* BaPbHf₂O₆ in P4/mmm: DFT-r2SCAN cell volume V (Z = 1) 143.4 Å³, volume per atom 14.34 Å³
* Ti₂Nb₄Ni₅Ru in I4mm: BEEF-vdW cell volume V (Z = 2) 345.9 Å³
* alpha-TiCl₃: rev-vdW-DF2 cell volume V (hexagonal axes) 534.6 Å³, number of formula units Z 6, volume per atom 22.27 Å³
* Tl₂RuBr₆ in P4/mnc: r2SCAN+rVV10 cell volume V (18 atoms) 523.8 Å³
* Pd3Ag in P63/mmc: MACE-MPA-0 (machine-learned potential) cell volume V (8 atoms) 129.1 Å³
* Pb₂NbO₂(SeO₃)₂Cl in P2₁: HSEsol cell volume V (28 atoms) 457.2 Å³
* Rb₃AuSn₄ in Pmmn: SevenNet-0 (machine-learned potential) cell volume V (16 atoms) 650.0 Å³
* ordered CoAgSi₀.₅Ge₁.₅ in Pm: DFT-PBEsol cell volume V 118.5 Å³, number of atoms in the cell 8
* W2HfSi2C5 in P3m1: DFT-HSE06 cell volume V 123.7 Å³, number of formula units Z 1
* RhPd₂Sn₄ in C2/m: DFT-r2SCAN cell volume V (Z = 2) 289.1 Å³, volume per atom 20.65 Å³
* TlRbLi₂TeSe in Pm: DFT-PBEsol cell volume V 655.6 Å³, number of atoms in the cell 24
* Mg2Pd8Sb in Immm: DFT-r2SCAN cell volume V (Z = 2) 357.7 Å³
* Pd₃Ni₃Ag₂AuSn₆ in R3: r2SCAN+rVV10 cell volume V (hexagonal axes) 802.3 Å³, number of formula units Z 3
* Fe₂S₃ in P2₁/m: DFT-PBEsol cell volume V (10 atoms) 134.4 Å³
* Ti₂CSn in R3̄m: optB86b-vdW cell volume V (hexagonal axes, Z = 3) 179.8 Å³, volume per atom 14.98 Å³
* PuSnOSe₂ in P4/nmm: r2SCAN+rVV10 cell volume V 219.5 Å³, number of atoms in the cell 10
* BaSrAuAs in F-43m: DFT-HSE06 cell volume V 478.7 Å³, number of formula units Z 4, volume per atom 29.92 Å³
* CsYbS₂ in P6₃/mmc: r2SCAN+rVV10 cell volume V (Z = 2) 223.1 Å³
* Ti₃Ru₄Al in Pmmm: DFT-r2SCAN cell volume V (Z = 1) 113.0 Å³, volume per atom 14.12 Å³
* CsCo5S4 in C2/m: DFT-r2SCAN cell volume V 694.8 Å³, number of formula units Z 4
* Ni₅Ag₇Zn₂Al₂Ge₂ in P4/mmm: DFT-r2SCAN cell volume V (Z = 1) 258.5 Å³
* Co₄Ag₄CuRu₃ in Cm: MACE-MPA-0 (machine-learned potential) cell volume V 342.7 Å³, number of formula units Z 2
* Sb₄S₅Cl₂ in Pnma: r2SCAN+rVV10 cell volume V 1139 Å³, number of atoms in the cell 44
* Zn2SnO4 in I-42m: DFT-r2SCAN cell volume V 200.4 Å³, number of formula units Z 2